Simulation summary

Cs2CdAsH in #11 was studied in PET-OMat-S+D3(BJ) (machine-learned potential), where its unit cell volume equals 340.4 Å³, its number of atoms in the cell equals 10 and its volume per atom equals 34.04 Å³.

Within PBEsol, SnHfO4 in #65 is found to have a unit cell volume of 147.7 Å³ and a number of formula units Z of 2.

Within r²SCAN, Hf4ZrRu5 in P4/mmm is found to have a unit cell volume (10 atoms) of 169.4 Å³ and a volume per atom of 16.94 Å³.

ScInS2 in #166 was studied in WC, where its unit cell volume (hexagonal axes) equals 260.7 Å³ and its number of formula units Z equals 3.

Within r²SCAN, Rb3KAu4Zn4 in P-3m1 is found to have a unit cell volume (12 atoms) of 374.4 Å³ and a volume per atom of 31.20 Å³.

Within PBE, TiTa in #65 is found to have a unit cell volume of 70.67 Å³ and a number of atoms in the cell of 4.

Within HSE06, wurtzite-stannite Cu2ZnGeS4 in Pmn21 is found to have a unit cell volume of 301.7 Å³ and a number of formula units Z of 2.

Within rev-vdW-DF2, Cu2CdGeTeSSe2 in #8 is found to have a unit cell volume of 389.2 Å³ and a number of atoms in the cell of 16.

Within r²SCAN+rVV10, MnNi2Pd in #123 is found to have a unit cell volume of 49.28 Å³ and a number of atoms in the cell of 4.

KTaSiO5 in #164 was studied in r²SCAN, where its unit cell volume equals 230.4 Å³ and its number of formula units Z equals 2.

Ge3Si3N8 in #146 was studied in r²SCAN, where its unit cell volume (hexagonal axes) equals 436.7 Å³ and its number of formula units Z equals 3.

Within PET-OMat-S (machine-learned potential), LaC2 in #15 is found to have a unit cell volume of 206.6 Å³ and a number of atoms in the cell of 12.

MgGa2SnN4 in #25 was studied in PET-OMAD-S (machine-learned potential), where its unit cell volume (8 atoms) equals 101.4 Å³.

Within r²SCAN+rVV10, Ni2TeS2 in #2 is found to have a unit cell volume of 1075 Å³ and a number of formula units Z of 12.

Within PBEsol, Ca2AuBi in #225 is found to have a unit cell volume (16 atoms) of 420.2 Å³.

LiAlCo4Se8 in #216 was studied in RPBE+U, where its unit cell volume equals 1105 Å³ and its number of atoms in the cell equals 56.

Within r²SCAN, HoTiTaO6 in Pna21 is found to have a unit cell volume (36 atoms) of 416.9 Å³.

CaSnSe2 in #166 was studied in LDA, where its unit cell volume (hexagonal axes) equals 309.2 Å³ and its number of atoms in the cell equals 12.

Ba4TeSeH4 in Cmmm was studied in SevenNet-0 (machine-learned potential), where its unit cell volume equals 535.6 Å³ and its number of atoms in the cell equals 20.

BaAg3Ga in #107 was studied in r²SCAN, where its unit cell volume equals 241.0 Å³ and its number of formula units Z equals 2.

CmMnCo2Sn2 in #164 was studied in r²SCAN, where its unit cell volume equals 113.7 Å³ and its number of atoms in the cell equals 6.

LiZr2Tl in P4/mmm was studied in r²SCAN, where its unit cell volume (Z = 1) equals 82.96 Å³.

Within PET-OMat-S (machine-learned potential), AlGaP2 in #115 is found to have a unit cell volume of 83.52 Å³ and a number of formula units Z of 1.

Within PBEsol, HfPb2 in P21/m is found to have a unit cell volume (Z = 2) of 146.7 Å³.

Within GFN1-xTB (tight binding), Ru is found to have a unit cell volume of 28.13 Å³ and a number of atoms in the cell of 2.

Within PBEsol, Rb2Sn4Cl5Br5 in #8 is found to have a unit cell volume of 934.6 Å³ and a number of formula units Z of 2.

Within r²SCAN, KPaF6 in #67 is found to have a unit cell volume (32 atoms) of 536.6 Å³.

Within CHGNet 0.3.0+D3(BJ) (machine-learned potential), GeCl3 in #148 is found to have a unit cell volume (hexagonal axes) of 691.7 Å³ and a number of formula units Z of 6.

Within Stillinger-Weber (force field), Cd4Se3Te in #156 is found to have a unit cell volume of 233.3 Å³ and a number of formula units Z of 1.

Within AM05, Pt3Mg in Pm-3m is found to have a unit cell volume (Z = 1) of 59.39 Å³ and a volume per atom of 14.85 Å³.

BaSrCuZn in #160 was studied in PBEsol, where its unit cell volume (hexagonal axes) equals 399.8 Å³ and its number of formula units Z equals 3.

MgY2Pd3 in #123 was studied in PBEsol, where its unit cell volume (6 atoms) equals 114.8 Å³ and its volume per atom equals 19.13 Å³.